First-principles data

compound, space group, case, theory, result
cubic PrRu₄Sb₁₂, "Im-3, No. 204", Ru 3d5/2 XPS peak, DFT-HSE06, E_B referred to the Fermi level 277.16 eV
CrB-type ScSi, "Cmcm, No. 63", Sc 2p3/2 XPS peak, DFT-HSE06, E_B referred to the Fermi level 398.10 eV
tetragonal Ba₂IrO₄, "I4/mmm, No. 139", "Ir 4f XPS peak, reference: iridium, in space group 225", DFT-r2SCAN, E_B referred to the Fermi level 61.44 eV; ΔBE 0.64 eV; initial-state BE shift 0.62 eV; core-level shift due to final-state effects 0.02 eV
BaPdSn3, I4mm, "Ba 3d core level, reference: barium, in space group 229", DFT-r2SCAN, E_B referred to the Fermi level 780.13 eV; ΔBE -0.37 eV; initial-state BE shift -0.90 eV; core-level shift due to final-state effects 0.53 eV
cubic Fe₁₅Co, "Pm-3m, No. 221", "Co 2p XPS peak, reference: CoTe2, in space group 164", DFT-r2SCAN, E_B referred to the Fermi level 778.60 eV; ΔBE 0.54 eV; initial-state BE shift 0.61 eV; core-level shift due to final-state effects -0.07 eV